DFT results

At the r2SCAN level, Mg₅SrP₄ in P-3m1, no. 164 (at 300 K) shows a κ_L along a of 2.5 W m⁻¹ K⁻¹, a b-axis lattice thermal conductivity of 2.5 W m⁻¹ K⁻¹ and a phonon thermal conductivity parallel to c of 2.1 W m⁻¹ K⁻¹.
According to r2SCAN+U, Ba2CoSi2O7 in P-421m (at 600 K) has a κ_L along a of 1.7 W m⁻¹ K⁻¹, a b-axis lattice thermal conductivity of 1.7 W m⁻¹ K⁻¹ and a phonon thermal conductivity parallel to c of 1.4 W m⁻¹ K⁻¹.